First-principles data

When Ir2FeMn3 (space group Amm2) is calculated with DFT-r2SCAN, the cell volume V (Z = 2) is 162.4 Å³.
We ran PET-OMAD-S (machine-learned potential) on SnSi3 (space group Pmmn) and found that its cell volume V is 185.5 Å³ and its number of atoms in the cell is 8.
We ran SevenNet-0 (machine-learned potential) on AgLi3I4 (space group I-42m) and found that its cell volume V is 543.8 Å³ and its number of atoms in the cell is 16.
We ran WC on RuCa2LiO6 (space group I4/m) and found that its cell volume V is 219.0 Å³ and its number of atoms in the cell is 20.
When BaSrIn2As2 (space group Pm) is calculated with MACE-MPA-0 (machine-learned potential), the cell volume V is 187.4 Å³, the number of formula units Z is 1 and the volume per atom is 31.24 Å³.
We ran revPBE+D3 on Li2MoO6Te (space group P2_1/c) and found that its cell volume V is 481.2 Å³ and its number of atoms in the cell is 40.
When Hg8S6TeSe (space group Pm) is calculated with Stillinger-Weber (force field), the cell volume V is 422.5 Å³ and the number of formula units Z is 1.
We ran MACE-MPA-0 (machine-learned potential) on Mn4PbSe2Te3 (space group I-4m2) and found that its cell volume V (20 atoms) is 644.4 Å³.
When Fe5Ti (space group F-43m) is calculated with SevenNet-l3i5 (machine-learned potential), the cell volume V is 296.2 Å³ and the number of formula units Z is 4.
When CoKO2 (space group P4/nmm) is calculated with DFT-HSE06 (remark: not the ground state), the cell volume V is 115.9 Å³, the number of atoms in the cell is 8 and the volume per atom is 14.49 Å³.
When In2Zr3Hf (space group P-3m1) is calculated with DFT-r2SCAN, the cell volume V is 133.0 Å³ and the number of atoms in the cell is 6.
We ran DFT-r2SCAN on VNb2C2 (space group C2/m) and found that its cell volume V (20 atoms) is 244.2 Å³.
We ran DFT-PBEsol on C15 Cr2Zr and found that its cell volume V is 349.9 Å³, its number of formula units Z is 8 and its volume per atom is 14.58 Å³.
When Si4N5 (space group C2/m) is calculated with DFT-r2SCAN, the cell volume V is 457.9 Å³ and the number of formula units Z is 4.
When LaBr2I (space group Cmcm) is calculated with DFT-r2SCAN, the cell volume V is 560.1 Å³ and the number of atoms in the cell is 16.
When SnCaBa2Te4 (space group P2/m) is calculated with DFT-PBEsol, the cell volume V (8 atoms) is 291.3 Å³.
When alumotantite (aluminium tantalate) is calculated with DFT-PBE, the cell volume V (Z = 4) is 247.0 Å³.
When NiBe3 (space group I4/mmm) is calculated with DFT-r2SCAN, the cell volume V is 66.80 Å³ and the number of atoms in the cell is 8.
We ran DFT-r2SCAN on MnRhPd2 (space group P4/mmm) and found that its cell volume V (4 atoms) is 57.88 Å³.
We ran DFT-r2SCAN on zinc gallium selenide (space group Fd-3m) and found that its cell volume V is 1226 Å³, its number of atoms in the cell is 56 and its volume per atom is 21.89 Å³.
We ran MACE-MPA-0 (machine-learned potential) on AlNi2 (space group P-62m) and found that its cell volume V is 105.6 Å³, its number of formula units Z is 3 and its volume per atom is 11.73 Å³.
When BaRhIrO6 (space group P312) is calculated with DFT-r2SCAN, the cell volume V is 134.1 Å³ and the number of formula units Z is 1.
We ran r²SCAN+SOC on CuRu2Ti3 (space group P4/mmm) and found that its cell volume V is 86.22 Å³ and its number of formula units Z is 1.
We ran DFT-r2SCAN on Zn2SiSe4 (space group I-4) and found that its cell volume V (Z = 2) is 326.1 Å³.
When Dy2Fe3Ga2Ge3 (space group Ibam) is calculated with DFT-PBE, the cell volume V is 657.6 Å³ and the number of formula units Z is 4.
We ran EAM (force field) on FeNi2 (space group I4/mmm) and found that its cell volume V (Z = 2) is 66.87 Å³.
When SiS2 (space group Pa-3) is calculated with WC, the cell volume V is 185.7 Å³ and the number of formula units Z is 4.
When RbBe4As3 (space group P4/mmm) is calculated with DFT-r2SCAN, the cell volume V (Z = 1) is 144.0 Å³.
When hexagonal close-packed sodium is calculated with PET-OMAD-S (machine-learned potential), the cell volume V (2 atoms) is 72.84 Å³.
When W4SiGe7 (space group Imm2) is calculated with DFT-r2SCAN, the cell volume V is 356.5 Å³ and the number of atoms in the cell is 24.
When Fe2Mn (space group P-3m1) is calculated with PET-OMat-S (machine-learned potential), the cell volume V (6 atoms) is 67.08 Å³ and the volume per atom is 11.18 Å³.
We ran OFR2 on Pt3CoSe6 (space group R-3) and found that its cell volume V (hexagonal axes, Z = 3) is 594.2 Å³ and its volume per atom is 19.81 Å³.